DFT results

SrAg2SiTe3Se (space group P1) by PET-OMat-S (machine-learned potential) -> volume of the unit cell 244.2 Å³, number of formula units Z 1, volume per atom 30.53 Å³
CrB-type YGe by DFT (r2SCAN) -> cell volume (Z = 4) 181.8 Å³
NaBeF3 (sodium trifluoroberyllate) (space group R-3c) by r²SCAN+rVV10 -> unit cell volume (hexagonal axes) 355.8 Å³, number of formula units Z 6, volume per atom 11.86 Å³
wurtz-stannite Ag2ZnSiS4 by DFT (PBEsol) -> cell volume V (16 atoms) 322.1 Å³